First-principles data

Formula, Space group, Theory, Remark, Result
defect chalcopyrite CdIn₂Te₄, No. 82, r2SCAN+rVV10, -, single-crystal elastic constant C11 39.6 GPa; single-crystal elastic constant C12 21.4 GPa; single-crystal elastic constant C13 23.5 GPa; single-crystal elastic constant C33 41.5 GPa; single-crystal elastic constant C44 21.4 GPa; single-crystal elastic constant C66 20.7 GPa
Rb₂AuO₂, No. 139, r2SCAN+rVV10 shifted to the HSE06 gap, -, refractive index extrapolated to infinite wavelength 2.01; ion-clamped dielectric constant 4.05; real refractive index (589 nm) 2.07; long-wavelength birefringence 0.585; birefringence (λ = 589 nm) 1.428; direct absorption onset at α = 1 μm⁻¹ 1.64 eV
YbRhB₄, No. 55, r²SCAN, -, calculated bandgap 0.00 eV
CoAgInSe₃, No. 8, HSE, not the ground state, maximum local spin moment 2.613 Bohr magnetons